Computed values

- Mg₃CrH₇ (space group Cmcm, No. 63): DFT-r2SCAN total magnetic moment per atom 0.1 μB/atom
- Y₂ScGa₂ (space group P4/mbm, No. 127): DFT-r2SCAN optical reflectivity R at 450 nm 42 %, optical reflectivity R at 550 nm 42 %, optical reflectivity R at 633 nm 56 %, optical reflectivity R at 650 nm 58 %
- (001)-oriented Y₂Ti₃Si₄ surface (space group P2₁/c, No. 14), top layer Ti, then Y and, on the other side, top layer Y, then 2 Si: DFT-r2SCAN mean surface energy γ 1.78 J/m^2, average tensile surface stress (τ11 + τ22)/2 1.4 N/m
- amorphous Hf87Si13 oxynitride with 31% N: r²SCAN+rVV10 (remark: a learned potential made the glass; this method failed its lab check; its conductivities tend to be low) AF thermal conductivity at 600 K 0.942 W/(m·K)